Calculations on the 155Gd Mössbauer effect in CeGdCu2O2Se2 [#99] with DFT-r2SCAN yield a gadolinium isomer shift δIS (rel. to source in SmPd3 matrix) of 0.55 mm/s, a signed quadrupole coupling constant (QCC) of Gd of 6.85 mm/s, an electric field gradient Vzz at Gd of 15.6 ×10²¹ V/m² and a ηQ(Gd) of 0.07.